Simulation summary

[r2SCAN meta-GGA] BaBi2F8 (C2/m): cell volume = 333.7 Å³, number of formula units Z = 2
[GFN1-xTB (tight binding)] RuNb11 (Immm, orthorhombic): conventional cell volume = 441.6 Å³, number of formula units Z = 2
[PBE0] simmonsite AlLiNa2F6: volume of the conventional unit cell (Z = 2) = 211.4 Å³, volume per atom = 10.57 Å³
[HSE06 hybrid DFT] CrZr4C2N3 (I4mm, tetragonal) (remark: not the ground state; doubtful): unit-cell volume = 235.9 Å³, number of atoms in the cell = 20
[HISS] SnAg2SeTe2 (Cmc21, orthorhombic): volume of the unit cell (24 atoms) = 756.0 Å³, volume per atom = 31.50 Å³
[MS2] hexagonal yttrium monoaluminate: cell volume V (10 atoms) = 117.2 Å³, volume per atom = 11.72 Å³
[GAM] BiGaSe2 (R-3m, rhombohedral): conventional cell volume (hexagonal axes, Z = 3) = 366.1 Å³, volume per atom = 30.51 Å³
[DFT (PBEsol)] InSc5N6 (C2/m, monoclinic): unit cell volume (24 atoms) = 272.9 Å³, volume per atom = 11.37 Å³
[SevenNet-l3i5 (machine-learned potential)] BaSnRu2O6 (P4/mmm): unit-cell volume (10 atoms) = 128.9 Å³, volume per atom = 12.89 Å³
[PET-OMAD-S (machine-learned potential)] Al2NiRu4W (R-3m, rhombohedral): volume of the conventional unit cell (hexagonal axes, 24 atoms) = 319.3 Å³
[MACE-MPA-0 (machine-learned potential)] CaSrN4 (C2, monoclinic): unit-cell volume = 184.1 Å³, number of atoms in the cell = 12
[r²SCAN+rVV10] lithium permanganate (LiMnO4) (Cmcm, orthorhombic): conventional cell volume = 275.3 Å³, number of formula units Z = 4, volume per atom = 11.47 Å³
[SevenNet-l3i5 (machine-learned potential)] Mn7Ni3 (C2/m) (remark: not the ground state): conventional cell volume (20 atoms) = 218.2 Å³
[MACE-MPA-0 (machine-learned potential)] LuScAl2O6 (P4/mmm): unit-cell volume (Z = 1) = 96.99 Å³
[r2SCAN meta-GGA] LiNa2 (Cmcm, orthorhombic): unit cell volume = 385.4 Å³, number of formula units Z = 4
[r²SCAN+rVV10] Ag3Ge5P6 (I-43m): unit cell volume = 1097 Å³, number of formula units Z = 4
[DFT (PBEsol)] AlGa2N3 (I-4m2, tetragonal): cell volume = 133.0 Å³, number of atoms in the cell = 12, volume per atom = 11.08 Å³
[Stillinger-Weber (force field)] Hg2SSe (R3m): volume of the conventional unit cell (hexagonal axes) = 318.9 Å³, number of atoms in the cell = 12, volume per atom = 26.58 Å³
[DFT (PBEsol)] PbBiO2Br (I4mm): unit-cell volume = 200.4 Å³, number of atoms in the cell = 10, volume per atom = 20.04 Å³
[r²SCAN+rVV10] ZrVSe4 (C2/m): unit-cell volume = 277.2 Å³, number of atoms in the cell = 12
[HSE06 hybrid DFT] tantalum(IV) oxide (TaO2) (I41/a, tetragonal): conventional cell volume = 1121 Å³, number of formula units Z = 32
[r2SCAN meta-GGA] Zn2AgLa (Cmcm, orthorhombic): unit cell volume = 333.6 Å³, number of atoms in the cell = 16
[DFT (PBE)] TaTiSn2O6 (P4/mmm, tetragonal): volume of the unit cell = 129.7 Å³, number of atoms in the cell = 10
[r²SCAN+rVV10+SOC] Ag2SnGeCl6 (R3): volume of the unit cell (hexagonal axes, 30 atoms) = 810.6 Å³
[rVV10] NbSe2H (R3m, rhombohedral): unit cell volume (hexagonal axes) = 209.1 Å³, number of formula units Z = 3
[r2SCAN meta-GGA] NpFeTlO6 (P-31c, trigonal): conventional cell volume (Z = 2) = 234.7 Å³, volume per atom = 13.04 Å³
[r²SCAN+D3(BJ)-ATM] PdSc (Cmcm, orthorhombic): unit cell volume (8 atoms) = 147.0 Å³
[r²SCAN+rVV10] rhombohedral dichromium triselenide: volume of the unit cell (hexagonal axes) = 603.3 Å³, number of atoms in the cell = 30
[PET-OMat-S (machine-learned potential)] Al5N2P2Sb (R3m, rhombohedral): volume of the conventional unit cell (hexagonal axes, 30 atoms) = 525.0 Å³, volume per atom = 17.50 Å³
[DFT (PBEsol)] CdI2-type nickel ditelluride: conventional cell volume (Z = 1) = 65.31 Å³
[r²SCAN+rVV10] SnBaLi2Te4 (I-42m, tetragonal): unit cell volume = 531.4 Å³, number of atoms in the cell = 16, volume per atom = 33.21 Å³
[DFT (PBEsol)] RuSrBaO4 (I4mm, tetragonal): cell volume (14 atoms) = 197.3 Å³, volume per atom = 14.09 Å³